Simulation summary

Calculations on TlVI₃ (C2/c) with r2SCAN+U+rVV10 yield a volume of 35 Å³ per atom. Calculations on HfTa₄Mn₅ (P4/mmm) with r2SCAN meta-GGA yield a field gradient Vzz (Hf) of -5.65 ×10²¹ V/m², a field gradient's asymmetry (Hf) of 0.00, a quadrupole coupling size (Hf) of 460 MHz and a highest NQR line (Hf) of 98.6 MHz.